Simulation summary

* monoclinic Mg$_{2}$Ag$_{8}$Ga [C2/m]: r2SCAN quadrupole coupling size (Ga) 3.92 MHz, highest NQR line (Ga) 2.08 MHz
* trigonal Si$_{3}$C [P3m1], at 6 GPa: LDA density of states within about 0.4 eV of the Fermi level 0.210 states/eV per atom